First-principles data

* AlB2-type CrB2 (P6/mmm, no. 191): LAK E_f -0.3 eV/atom; vs experiment: formation enthalpy -31 kcal/mol (C32, hexagonal)
* VO3 (C2/m): r²SCAN+rVV10 net magnetization 0.0 μB/atom
* RbSr2PuO5 (Immm): r2SCAN hole effective mass along a 1.5 m0, effective mass of holes in the c direction 9.3 m0, effective mass of holes in the b direction 31 m0
* LaZn4 (Cmcm, no. 63), (100)-oriented surface, 12.5 Å thick: HSE06 (remark: doubtful) density of electronic states g(E) within roughly 0.2 eV on either side of the Fermi level 0.478 states/eV per atom
* V5Pt (C2/m, no. 12): r2SCAN imaginary part of the interband dielectric function at 0.5 eV 91, imaginary part of the interband dielectric function at 0.75 eV 65, imaginary part of the interband dielectric function at 1 eV 55, imaginary part of the interband dielectric function at 1.25 eV 49, imaginary part of the interband dielectric function at 1.5 eV 42, imaginary part of the interband dielectric function at 2 eV 26
* EuY2S3 (P-3m1): r2SCAN V/N 22 Å^3/atom
* CsLiTeBr6 (P312, no. 149): HSE06 calculated smallest valence-to-conduction band separation at the same k-point 3.38 eV, calculated SOC-corrected band gap 2.93 eV, calculated Eg^dir (with SOC) 2.97 eV
* K2HgSnSe4 (I-42m, no. 121): Boltzmann equation in the hybrid HSE06 off-diagonal share of the lattice thermal conductivity at 300 K in an HSE06 BTE calculation 17.72 %, lattice thermal conductivity anisotropy ratio κ_max/κ_min at 300 K (BTE, HSE06) 3.36, κL along the lowest-κ direction at 300 K (HSE06, BTE) 0.37 W m⁻¹ K⁻¹, average fractional linewidth Γ/ω at T = 300 K from the HSE06 phonon BTE 7.14 %, orientation-averaged phonon thermal conductivity at 300 K calculated with the HSE06 hybrid functional 0.70 W m⁻¹ K⁻¹